First-principles data

When Al3Te2Se2 [C2/m] is calculated with hybrid DFT (HSE06), the cell volume V (14 atoms) is 327.2 Å³.
When HfSiC2 [P-4m2] is calculated with DFT-PBEsol, the cell volume (4 atoms) is 51.74 Å³.
We ran PET-OMat-S (machine-learned potential) on MgZnTe2 [P3m1] and found that its cell volume (12 atoms) is 384.2 Å³.
When WTaAlO6 [Cmmm] is calculated with r2SCAN+rVV10, the unit cell volume (36 atoms) is 378.0 Å³ and the volume per atom is 10.50 Å³.
We ran MACE-MPA-0 (machine-learned potential) on PbTiBa2O6 [Amm2] and found that its conventional cell volume is 305.7 Å³ and its number of formula units Z is 2.
When monoclinic Ga2O3 is calculated with PET-OMAD-S (machine-learned potential), the conventional cell volume (Z = 4) is 211.5 Å³ and the volume per atom is 10.57 Å³.
We ran DFT (r2SCAN) on ZnSnS3O12 [R3c] and found that its conventional cell volume (hexagonal axes, 102 atoms) is 1398 Å³.
When ordered CdTe0.5S0.5 [Cm] is calculated with Stillinger-Weber (force field), the volume of the unit cell is 697.4 Å³ and the number of atoms in the cell is 24.
When InSc2YN4 [Pmmm] is calculated with PET-OMAD-S (machine-learned potential), the volume of the conventional unit cell is 98.66 Å³ and the number of atoms in the cell is 8.
We ran r2SCAN+rVV10 on Mg2O(SO4) [C2/m] and found that its cell volume is 396.2 Å³, its number of atoms in the cell is 32 and its volume per atom is 12.38 Å³.
We ran hybrid DFT (HSE06) on LaAlSe3 [R-3c] and found that its cell volume V (hexagonal axes, 30 atoms) is 711.0 Å³.
When CaSrNCl [R-3m] is calculated with SCAN+rVV10, the volume of the conventional unit cell (hexagonal axes) is 495.1 Å³ and the number of formula units Z is 6.
We ran DFT-PBEsol on GaTi3Zr3Hf [P3m1] and found that its unit cell volume is 305.8 Å³, its number of formula units Z is 2 and its volume per atom is 19.11 Å³.
When GaInHgTe4 [I-4] is calculated with hybrid DFT (HSE06), the volume of the unit cell is 477.6 Å³ and the number of formula units Z is 2.
We ran DFT (r2SCAN) on NiLa3O4 [R-3m] and found that its cell volume V (hexagonal axes) is 1577 Å³, its number of atoms in the cell is 96 and its volume per atom is 16.43 Å³.
When ZnHg2CdTe4 [Pmm2] is calculated with PBEsol+D3, the unit-cell volume is 257.5 Å³, the number of formula units Z is 1 and the volume per atom is 32.19 Å³.